Calculated properties

compound  symmetry  functional  result
wurtzite aluminum antimonide  P6_3mc  GGA-PBEsol  unit cell volume 116.5 Å³; number of atoms in the cell 4
GeHfO3  P2_1/m  r2SCAN meta-GGA  unit cell volume (Z = 2) 133.9 Å³; volume per atom 13.39 Å³
Br3CdCl3RbSb  P1  r2SCAN meta-GGA  unit cell volume 318.0 Å³; number of atoms in the cell 9
Gd4O7S3Si2  I4_1/amd  r2SCAN meta-GGA  unit cell volume (Z = 8) 1917 Å³
MnHfF6  R-3  r2SCAN meta-GGA  unit cell volume (hexagonal axes, Z = 3) 384.7 Å³
AlBi3In4Sb2  C2  r2SCAN meta-GGA  unit cell volume (Z = 2) 716.5 Å³
IrRuSnY  F-43m  GGA-PBEsol  unit cell volume (Z = 4) 280.0 Å³; volume per atom 17.50 Å³
Ag2Mn2TiSe6  P-31m  r2SCAN meta-GGA  unit cell volume (11 atoms) 234.5 Å³